Calculated properties

crystal; symmetry; method; result
zinc-blende GaP; F-43m; GFN1-xTB (tight binding); "unit cell volume 180.2 Å³; number of atoms in the cell 8; volume per atom 22.53 Å³"
MgRhBi; Pnma; DFT-r2SCAN; "unit cell volume 237.0 Å³; number of atoms in the cell 12"
rhombohedral vanadium disulfide; No. 160; r2SCAN+D3(BJ); unit cell volume (hexagonal axes, Z = 3) 156.3 Å³
tetragonal K5Sr2Sb3; No. 139; DFT-PBEsol; "cell volume V 811.7 Å³; number of atoms in the cell 20"